Simulation summary

With GGA-PBEsol, we obtain for the lutetium aluminum telluride LuAlTe (No. 129) a net spin moment of 0.00 μB/atom.

Calculations on the scandium aluminum nitride ScAlN₂ (No. 166) (+0.8% biaxial strain in the (0001) plane) with LDA yield a cell volume per atom of 9.6 Å^3/atom.

Calculations on CeAs5 (P21/m) with r²SCAN yield a density of 5.89 g cm⁻³, an E_coh of 3.60 eV atom⁻¹ and a density of states at the Fermi level of 0.09 per eV per atom.

Calculations on CuAu-ordered Ga₂PAs with PBE0 yield a calculated E_g^dir of 2.563 eV. Experimentally, GaP0.5As0.5 (alloy, F-43m) has a smallest direct gap of 2.04 eV (polycrystal, 1e+17 carriers per cm³, 300 K, electroreflectance).

Calculations on PbS (I41/amd) with r²SCAN, of the electrons alone yield a linear birefringence of 0.610 and a RI of 3.482. When PbS (Fm-3m) is measured, the refractive index is 4.29 (at 619.9 nm).

With r²SCAN+rVV10, we obtain for the thallium beryllium chloride Tl₂BeCl₄ (No. 62) (remark: without LO-TO splitting) a highest optical phonon frequency at Γ of 577 cm-1.

Calculations on the cesium mercury chloride CsHg₂Cl₃ (No. 123) with HSE06 yield a calculated energy gap of 2.15 eV.

Calculations on the rubidium bismuth tin sulfide Rb₂Bi₂SnS₆ (No. 147) with HSE06 yield a calculated energy gap of 2.14 eV.

With r²SCAN, we obtain for 4H-Au (P63/mmc) an electronic density of states near the Fermi level (within about 0.2 eV) of 0.277 states/eV per atom, a Fermi-surface average of v_F of 13.97 10⁵ m/s, a G_VRH of 20.46 GPa, an isotropic Young's modulus in the Voigt–Reuss–Hill (VRH) scheme of 58.77 GPa, a C11 of 190.5 GPa and a C12 of 147.4 GPa. Experimentally, Au (fcc, Fm-3m) has a shear modulus of 27 GPa and a Young's modulus of 78 GPa.

With r²SCAN, we obtain for LiGeBO₄ (No. 82) a density of 3.67 g cm⁻³ and an E_coh of 5.55 eV atom⁻¹.

Calculations on Tl₂IBr (No. 51) with r²SCAN with spin-orbit coupling yield a spin splitting at the top of the valence band with the r2SCAN meta-GGA of 0.000 meV, a Rashba parameter at the VBM (r2SCAN) of 0.00 eV Å, a CB-edge spin splitting Δ_c from r2SCAN of 0.000 meV, a Rashba parameter at the conduction band minimum (r2SCAN) of 0.00 eV Å and a valley splitting at the valence band maximum (r2SCAN) of 0.000 meV.

With LDA, we obtain for PbMgSeTe (R3m) a lowest zone-center optical phonon frequency (negative if imaginary) of 66.16 cm-1.

Calculations on TaSi₂P₂ (No. 160) with r²SCAN (remark: the magnetic order is undecided) yield a net spin moment of 0.00 μB/atom.

Calculations on the platinum hafnium oxide Pt₂HfO₆ (No. 162) with r²SCAN yield a net spin moment of 0.00 μB/atom.

Calculations on wurtzite MgTe with r²SCAN yield a lowest zone-center optical phonon frequency (negative if imaginary) of 41.65 cm-1, a mean high-frequency relative permittivity of 4.948, a long-wavelength refractive index n_∞ averaged over polarisation directions of 2.224 and an optical anisotropy Δn (n_e − n_o) of 0.021.

With GGA-PBE, we obtain for the copper indium aluminum selenide Cu₂InAlSe₄ (No. 164) (+1.5% uniaxial strain along [11-20]) a harmonic mean of the directional hole effective masses of 0.625 m_e, an E_strain of 0.764 meV/atom and a uniaxial normal stress (compression negative) of 0.699 GPa.